Compound & Symmetry & Functional & Remark & Heat of formation [eV atom⁻¹] & measured \\
\hline
Mg2HgZn2S5 & R3m & HSE06 & - & -1.05 & - \\
monoclinic sodium zinc oxide (Na$_4$ZnO$_3$) & Cc & r2SCAN & - & -1.46 & - \\
tetragonal Ag$_2$BeGeS$_4$ & I-42m & r2SCAN+rVV10 & - & -0.48 & - \\
hexagonal TiAsH & P-6m2 & r2SCAN & - & -0.77 & - \\
C12H24CuN10O8 & P-1 & r2SCAN+rVV10 & - & -0.39 & - \\
Li3N & Cmcm & PBEsol & - & -0.43 & Li3N (P6/mmm): formation enthalpy = -164 kJ/mol \\
La5GeSi2 & I4/mcm & r2SCAN & - & -0.73 & - \\
monoclinic barium copper magnesium fluoride (BaCuMgF$_7$) & P2$_1$/c & r2SCAN & - & -3.12 & - \\
spinel ZnFeCrO$_4$ & Imma & r2SCAN+U & - & -1.98 & - \\
tetragonal scandium vanadium oxide (ScV$_2$O$_4$) & I4$_1$/amd & r2SCAN & - & -2.95 & - \\
monoclinic silver copper selenide (AgCuSe$_6$) & C2/m & LDA & doubtful: it includes the strain energy of another functional's geometry & 0.17 & - \\
Tl3AsS3 & R3m & r2SCAN+rVV10 & - & -0.39 & - \\